Simulation summary

We ran r²SCAN on Cu$_{3}$Mo$_{2}$O$_{8}$(OH)$_{2}$ (P2$_{1}$/c) and found that its J$_{s}$ is 0.056 T.
We ran LAK on TaC (P-62m) (-1% biaxial strain in the (10-10) plane) and found that its computed bandgap energy is 0.00 eV.
We ran PBEsol on NaLiGa$_{2}$S$_{4}$ (I$\bar{4}$) and found that its cell volume per atom is 21.4 Å³/atom.
We ran r²SCAN on YNiIr$_{2}$B (P4/mmm) and found that its main component V$_{zz}$ of the EFG tensor at B is 0.55 ×10²¹ V/m², its EFG asymmetry parameter η at the B site is 0.00, its modulus of the boron nuclear quadrupole coupling e²Qq/h is 0.537 MHz and its highest B NQR frequency is 0.269 MHz.
We ran HSE06 on CuPO4 (I-4) and found that its computed bandgap energy is 1.78 eV.
We ran r²SCAN+rVV10 on MgCdSe$_{2}$ (I$\bar{4}$2d) (remark: without LO-TO splitting) and found that its ω$_{max}$(Γ) is 297 1/cm.
We ran HISS on ZrNbRu$_{2}$ (Fm$\bar{3}$m) and found that its computed bandgap energy is 0.00 eV.
We ran r²SCAN on the beta-LiGaO$_{2}$ (110) surface (remark: may be polar) and found that its specific surface energy is 1.57 J/m2.
When the point defect $\mathrm{Li_{Ca}}$ in Sr$_{3}$CaO$_{4}$ (Cmmm) is calculated with DD-RSH-CAM, the (-/0) acceptor level above the valence band is 1.91 eV and the (-/0) acceptor level below the conduction band is 4.52 eV.
We ran r²SCAN on CdSb2O6 (P-31m) and found that its minimum Sb–O interatomic distance is 1.99 Å and its minimum Cd–O interatomic distance is 2.34 Å.
We ran r²SCAN+U on Eu3FeO6 (Cmc21) and found that its formation energy relative to the convex hull is 2 meV/atom and its ρ is 7.14 g/cm³.
We ran r²SCAN on ScMoB$_{4}$ (Immm) and found that its plasma frequency is 5.50 eV, its square root of the mean-square Fermi velocity is 5.69 ×10⁵ m/s, its electrical resistivity times electron MFP is 10.3 ×10⁻¹⁶ Ω m², its minimum plasma frequency is 4.41 eV, its maximum Drude plasma frequency is 6.07 eV and its best-axis ρλ is 8.82 ×10⁻¹⁶ Ω m².
We ran r²SCAN+rVV10 on amorphous Ti72Nb28 oxide (remark: a learned potential made the glass) and found that its mass density is 4.09 g/cm³.
We ran r²SCAN on SrGeF6 (R-3) and found that its formation energy from the elements is -3.28 eV atom⁻¹.
When SrMg$_{2}$Rh (R3m) is calculated with r²SCAN+SOC, the formation energy from the elements is -0.23 eV atom⁻¹.
We ran r²SCAN+rVV10 on Rb$_{2}$In$_{2}$As$_{2}$O (C2/m) (at 300 K) and found that its median speed of heat-carrying phonons along the lowest-κ direction is 1.1 km/s and its κ-weighted median phonon lifetime for transport along the least conductive direction is 15 ps.
We ran PET-MAD-S 1.6+D3(BJ) (machine-learned potential) on Ba$_{3}$CaTe$_{4}$ (Cmmm) (-2% biaxial strain in the (001) plane) and found that its cell volume per atom is 39.1 Å³/atom.
We ran HISS on the RbGeF$_{2}$Cl (010) surface (P2$_{1}$/m) (18.0 Å film) and found that its computed E$_{g}$ (direct) is 5.074 eV.
We ran MACE-MPA-0 (machine-learned potential) on Ba$_{2}$CdCu (R3m) and found that its compression modulus is 10 GPa.
We ran N12 on Au$_{3}$ZnGa$_{2}$ (P4/mmm) (remark: doubtful: it relaxed to a cell whose proportions differ from the given one's by over 8%) and found that its formation energy from the elements is -0.17 eV atom⁻¹.
When AlZr4N3 (P63/mmc) is calculated with r²SCAN, the ħω_p (intraband, unscreened) is 2.58 eV, the lowest bulk plasmon energy is 15.16 eV, the plasmonic figure of merit −ε′/ε″ at 633 nm is 0.19, the solar-weighted absorptance of an optically thick sample is 37 %, the visible light transmittance of a 10 nm film is 20 % and the width of the hyperbolic frequency range is 0.00 eV.
We ran r²SCAN+rVV10 on I4/mmm In(101) on Pnma SrCaSn(001) (remark: this method failed a lab check: work of separation) and found that its ideal work of separation is 1.20 J/m2.
We ran r²SCAN on Rh$_{4}$ZnGa$_{2}$Bi (I4/mmm) and found that its compression modulus is 68 GPa.
When Ti$_{3}$Nb$_{3}$Si$_{2}$ (Pmm2) (1 + 1 superlattice) is calculated with AM05, the reflectance (589 nm) is 57.96 %, the 589 nm refractive index is 3.714, the Im(ñ) at 589 nm is 3.621, the 193 nm refractive index is 1.575 and the Im(ñ) at 193 nm is 2.423.